Computed values

When Pb$_2$ThSi$_2$O$_8$ (R$\bar{3}$m) is calculated with r2SCAN+rVV10, the net moment per formula unit is 0.00 μB.

We ran r²SCAN on ScPtCu (Pmma) and found that its net moment per formula unit is 0.00 μB.

We ran r²SCAN on BeZn$_2$P$_2$ (P1) and found that its net moment per formula unit is 0.00 μB.

We ran r²SCAN on ReCuAl$_2$ (P4/mmm) and found that its net moment per formula unit is 0.00 μB.

When FeCu$_2$ (P2$_1$/m) is calculated with MGGAC (remark: not the ground state), the net moment per formula unit is 0.00 μB.

We ran PBEsol on La8Mg2P3S6 (R-3m) and found that its net moment per formula unit is 0.00 μB.

When CaRuO2Se (P4/mmm) is calculated with PBEsol (remark: doubtful), the net moment per formula unit is 0.29 μB.

When A15 Ta$_3$Sn is calculated with PBEsol, the net moment per formula unit is 0.00 μB.